First-principles data

With r2SCAN+rVV10, we obtain for C10H10Cl2N6O (P-1) a m_e* at 24° from the (010) plane normal of 5.4 m_e, an electron effective mass along a direction 15° from [10−1] of 10 m_e and an electron effective mass along a direction 8° from [1−11] of 24 m_e. With DFT (r2SCAN), we obtain for rhombohedral zinc hexafluorostannate (R-3, #148) an effective mass of conduction electrons within the a–b plane of 0.57 m_e and a m_e*[001] of 0.51 m_e. With DFT (r2SCAN), we obtain for triclinic BaCu2(AsO4)2 (P-1, #2) an electron effective mass along a direction 7° from [011] of 29 m_e and an electron effective mass along a direction 13° from [11−1] of 41 m_e. Calculations on trigonal Ba3CrPu2O9 (P-3m1, #164) with DFT (r2SCAN) yield an effective mass of conduction electrons within the a–b plane of 34 m_e and a m_e*[001] of 8.9 m_e. Calculations on InBr2 (Pnna) with r2SCAN+rVV10 yield an effective electron mass in the b direction of 0.63 m_e, an electron effective mass along a of 0.65 m_e and a m_e*[001] of 0.92 m_e. Calculations on rhombohedral TlCaSeCl (R3m, #160) with r2SCAN+rVV10 yield an effective mass of conduction electrons within the a–b plane of 1.1 m_e and a m_e*[001] of 1.4 m_e. With r2SCAN+rVV10, we obtain for SrCa2SnTe4 (P2/m) an effective electron mass in the b direction of 0.31 m_e, an electron effective mass along a direction 2° from [101] of 0.35 m_e and an electron effective mass along a direction 2° from [10−1] of 0.65 m_e. Calculations on Rb3SmEr2S6 (C2/m) with r2SCAN+rVV10 yield an effective electron mass in the b direction of 0.49 m_e, an electron effective mass along a of 0.49 m_e and an effective mass of electrons along the ab-plane normal of 0.67 m_e. With r2SCAN+rVV10, we obtain for PbYGaCl6 (P42nm) an effective mass of conduction electrons within the a–b plane of 0.74 m_e and a m_e*[001] of 4.4 m_e. Calculations on hexagonal lithium iodate with DFT (r2SCAN) yield an effective mass of conduction electrons within the a–b plane of 1.2 m_e and a m_e*[001] of 0.90 m_e. Calculations on monoclinic C12H6F6N2O (C2/c, #15) with r2SCAN+rVV10 yield a conduction-band effective mass at 9° from the c axis of 3.5 m_e, an electron effective mass at 9° from the normal to the bc plane of 16 m_e and an effective electron mass in the b direction of 20 m_e. Calculations on triclinic Cs4In2S5 (P-1, #2) with r2SCAN+rVV10 yield an electron effective mass at 7° from the normal to the ab plane of 0.33 m_e, an electron effective mass along a direction 4° from [1−10] of 0.40 m_e and an electron effective mass along a direction 17° from [110] of 0.47 m_e. Calculations on NaLi2IrCl8 (P-1) with r2SCAN+rVV10 yield an electron effective mass along a direction 21° from [1−10] of 7.7 m_e, a conduction-band effective mass at 12° from the c axis of 13 m_e and an electron effective mass along a direction 21° from [11−1] of 38 m_e. Calculations on rhombohedral CaGe3Br8 (R-3m, #166) with r2SCAN+rVV10 yield an effective mass of conduction electrons within the a–b plane of 0.35 m_e and a m_e*[001] of 2.5 m_e. Calculations on CsTlBe2F8 (C2/m) with DFT (r2SCAN) yield an effective electron mass in the b direction of 1.1 m_e, an electron effective mass along a of 1.4 m_e and an effective mass of electrons along the ab-plane normal of 4.2 m_e. Calculations on orthorhombic ordered Ba1.5Sr0.5Sn (Ibam, #72) with DFT (r2SCAN) yield an electron effective mass along a of 0.11 m_e, a m_e*[001] of 0.14 m_e and an effective electron mass in the b direction of 1.0 m_e. With DFT (r2SCAN), we obtain for orthorhombic RbLi2Be2H7 (Pnma, #62) an effective electron mass in the b direction of 0.56 m_e, a m_e*[001] of 0.74 m_e and an electron effective mass along a of 0.91 m_e. Calculations on Sr2TcO4 (I4/mmm) with DFT (r2SCAN) yield an effective mass of conduction electrons within the a–b plane of 1.4 m_e and a m_e*[001] of 1.4 m_e. Calculations on NiSc7I12 (R-3) with r2SCAN+rVV10 yield an effective mass of conduction electrons within the a–b plane of 1.8 m_e and a m_e*[001] of 1.4 m_e. Calculations on orthorhombic Ga4SnTe7 (Pmn21, #31) with r2SCAN+rVV10 yield an effective electron mass in the b direction of 0.36 m_e, an electron effective mass along a of 0.96 m_e and a m_e*[001] of 2.4 m_e. With r2SCAN+U, we obtain for FeO (C2/c) an electron mass 14° off the a-axis of 0.33 m_e, an effective electron mass in the b direction of 0.34 m_e and an electron effective mass at 14° from the normal to the ab plane of 0.35 m_e. Calculations on orthorhombic NaTlCa2O4 (Imma, #74) with DFT (r2SCAN) yield a m_e*[001] of 0.29 m_e, an electron effective mass along a of 0.38 m_e and an effective electron mass in the b direction of 0.41 m_e. Calculations on triclinic C12H10BiCl3N2 (P-1, #2) with r2SCAN+rVV10 yield an electron mass 4° off the a-axis of 1.9 m_e, an electron effective mass along a direction 7° from [1−1−1] of 5.3 m_e and an electron effective mass along a direction 11° from [01−1] of 7.7 m_e. Calculations on monoclinic platinum(IV) bromide (P2/c, #13) with r2SCAN+rVV10 yield an electron effective mass along a direction 10° from [10−1] of 1.4 m_e, an electron effective mass along a direction 11° from [101] of 3.3 m_e and an effective electron mass in the b direction of 4.4 m_e.